DFT results

With r2SCAN meta-GGA, we obtain for CaSnO3 (R-3) a κ_lat along the a axis at room temperature from the phonon Boltzmann equation in r2SCAN of 13.84 W/mK, a b-axis lattice thermal conductivity at room temperature from the Boltzmann transport equation with r2SCAN of 13.84 W/mK, a lattice thermal conductivity along [001] at room temperature obtained by solving the BTE with r2SCAN force constants of 9.53 W/mK, a thermal-conductivity-weighted median phonon mean free path at room temperature from r2SCAN BTE calculations of 74.2 nm, an isotopically pure average lattice thermal conductivity at room temperature (r2SCAN, BTE) of 12.59 W/mK and a r2SCAN four-phonon scattering fraction for heat-carrying modes at room temperature of 3.2 %. Measurements on CaSnO3 (Pnma) find a thermal conductivity of 0.0327 W/(cm K) (318.7 K, specimen density 5.08 g/cm3, 0.57% water absorption) and a thermal conductivity of 0.0333 W/(cm K) (338.6 K, specimen density 5.08 g/cm3, 0.57% water absorption).

Calculations on AgBi2US6 (R3) with r²SCAN+rVV10 yield a formation energy of -0.75 eV atom⁻¹.

With r²SCAN+rVV10, we obtain for Pd (100)/MgTe2 (100) (remark: this method failed a lab check: work of separation) a work of separation per unit area of 2.03 J/m^2.

Calculations on Th3P4-type Ti3N4 (I-43d) with r2SCAN meta-GGA yield a net magnetic moment μ of 0.00 Bohr magnetons per atom.

With r2SCAN meta-GGA, we obtain for Ag2F5 (C2/c) a fraction of daylight transmitted by a 10-nm-thick film of 68 %, a width of the hyperbolic region of 0.00 eV and a mean imaginary part of the interband dielectric function from 800 to 2500 nm of 12.

With HSE06 hybrid DFT, we obtain for a (001) surface slab of NiAu2 (ca. 13 Å thick, outermost gold exchanged for copper) (remark: doubtful) a work function of 4.15 eV.

Calculations on Sr4Se3S (R-3m) with perturbation theory (r²SCAN) yield an AMSET input high-frequency relative permittivity of 4.6.

With r2SCAN meta-GGA, we obtain for Ti4Mo2C3P3 (C2/c) a σ_abs/V for a small spherical nanoparticle in water at λ = 400–700 nm of 12 μm²/μm³ and a σ_abs/V for a small spherical nanoparticle in water at λ = 700–1350 nm of 4.7 μm²/μm³.

Calculations on Li2Ba3Zr(PO4)4 (P3) with r2SCAN meta-GGA yield a net magnetic moment μ of 0.00 Bohr magnetons per atom.

Calculations on Ta on Zn's site in Zn2TaN3 (Cmc21) (in equilibrium with the phases into which the crystal would decompose) with r²SCAN with HSE06 band edges yield a ΔHf (EF = E_VBM + Eg/2) of 1.54 eV.

Calculations on MgGaAlSe2TeS (P1) with DFT (PBEsol) yield an atomic volume of 25.8 A^3/atom.

Calculations on NbWTe4 (Cm) with r²SCAN+rVV10 yield a n(Te 5p) per atom summed over filled states of 4.1 and an occupied Te 5p band centre relative to EF of -3.03 eV.